We ran r2SCAN on orthorhombic La₂ScMg [#44] and found that its volume of the conventional unit cell is 246.7 Å³, its number of formula units Z is 2 and its volume per atom is 30.84 Å³.
We ran PBEsol on tetragonal TiGeO₄ [#141] and found that its volume of the conventional unit cell (Z = 4) is 250.9 Å³ and its volume per atom is 10.45 Å³.
We ran PBE on tetragonal ThCr₂Si₂ [#139] and found that its volume of the conventional unit cell is 174.5 Å³, its number of atoms in the cell is 10 and its volume per atom is 17.45 Å³.
When Na3AlTe3 [Cmce] is calculated with r2SCAN+rVV10, the volume of the conventional unit cell (Z = 8) is 1832 Å³.
When trigonal GaAl₅N₆ [#157] is calculated with PET-OMAD-S (machine-learned potential), the volume of the conventional unit cell (Z = 1) is 127.4 Å³.
When monoclinic BiSeI [#12] is calculated with PET-OMAD-S+D3(BJ) (machine-learned potential), the volume of the conventional unit cell is 354.1 Å³ and the number of formula units Z is 4.
When MoVSi2 [Cmmm] is calculated with PBE, the volume of the conventional unit cell (Z = 2) is 110.8 Å³.
We ran PET-OMat-S (machine-learned potential) on YCd3Si2 [P6/mmm] and found that its volume of the conventional unit cell is 131.2 Å³ and its number of atoms in the cell is 6.
When zinc blende BeS is calculated with r2SCAN, the volume of the conventional unit cell is 115.9 Å³ and the number of atoms in the cell is 8.
We ran r2SCAN on WRu8Pt [Amm2] and found that its volume of the conventional unit cell is 277.4 Å³ and its number of atoms in the cell is 20.
When rhombohedral LaAu₃I₆ [#148] is calculated with r2SCAN+rVV10, the volume of the conventional unit cell (hexagonal axes) is 1166 Å³ and the number of atoms in the cell is 30.
When tetragonal SrYCoO₄ [#107] is calculated with r2SCAN+U, the volume of the conventional unit cell is 166.0 Å³ and the number of atoms in the cell is 14.